DFT results

Calculations on TiMoC₂ (#194) with r²SCAN yield a ρ_calc of 6.91 g/cm3, a cohesive energy of the solid of 7.01 eV per atom and a DOS(EF) of 0.081 per eV per atom.
Calculations on MnFeZn (#107) with r²SCAN yield a manganese electric field gradient (Vzz) of -1.42 ×10²¹ V/m², a quadrupole asymmetry parameter for manganese of 0.00, a magnitude of CQ(Mn) of 11.3 MHz, a highest pure quadrupole resonance frequency of manganese of 3.40 MHz, an iron electric field gradient (Vzz) of 0.43 ×10²¹ V/m² and a quadrupole asymmetry parameter for iron of 0.00.